| formula | space group | system | functional | remark | result |
|---|---|---|---|---|---|
| aragonite CaCO3 | Pnma | - | r2SCAN + SOC | - | spin-orbit-induced spin splitting in the valence band 0.00 meV; valence-band spin-splitting coefficient α 0.00 eV Å; conduction-band spin splitting Δ_c 0.00 meV; linear spin-splitting coefficient of the conduction band 0.00 eV Å |
| La12Ni6Zn | Im-3 | - | DFT (r2SCAN) | - | shear modulus of elasticity 13.2 GPa; Young's modulus 35.5 GPa; Poisson ratio 0.34; density ρ 6.61 g/cm3; bulk modulus −V(∂P/∂V) 38.1 GPa; universal anisotropy index A^U 0.24 |
| IrTe2 | C2/m | (010) surface, ending in IrTe2 over IrTe2 | DFT (r2SCAN) | - | shift of the outer Te atoms toward the vacuum, relative to the slab midplane 0.06 angstrom; shift of the outer Ir atoms toward the vacuum, relative to the slab midplane -0.35 angstrom |
| Pd3Se2 | R3 | bromine-on-selenium substitution (BrSe), substituted fraction x = 1/14 | MS0 | doubtful: it includes the strain energy of another functional's geometry | energy of substitution 1.3 eV |